1. Tm8CAs6 (Fm-3m, cubic): DFT-r2SCAN (remark: 4f moments left out) total spin moment 0.99 μB/formula unit
2. Cu2CdO3 (I-4m2, tetragonal): DFT-PBEsol total spin moment 0.00 μB/formula unit
3. DyTaRh6 (Fm-3m): DFT-r2SCAN (remark: 4f moments left out) total spin moment 0.00 μB/formula unit
4. Pt2SrBa2 (R-3, rhombohedral): DFT-r2SCAN total spin moment 0.00 μB/formula unit
5. TiV2MoSe6 (R3): AM05 (remark: doubtful; another spin order may be lower) total spin moment 2.26 μB/formula unit
6. AlVSe3 (R32, rhombohedral): DFT-PBEsol (remark: another spin order may be lower) total spin moment 2.0 μB/formula unit
7. Cu2SrBaAs2 (P-3m1, trigonal): DFT-r2SCAN total spin moment 0.00 μB/formula unit
8. Ba2ScRuO6 (P4/mmm): DFT-r2SCAN total spin moment 0.00 μB/formula unit
9. V4MgO5 (I4/mmm, tetragonal): DFT-r2SCAN total spin moment 0.00 μB/formula unit
10. Mn3RbSb5 (P6/mmm, hexagonal): r2SCAN+rVV10 total spin moment 0.00 μB/formula unit
11. FeCl2 (R-3m): rev-vdW-DF2 (remark: other calculations of this phase find no net moment) total spin moment 4.00 μB/formula unit
12. Ac3Ba (I4/mmm, tetragonal): DFT-r2SCAN total spin moment 0.00 μB/formula unit